Computed values

orthorhombic Y2BaO4 in Pnma / DD-RSH-CAM with spin-orbit coupling / calculated E_gap: 6.15 eV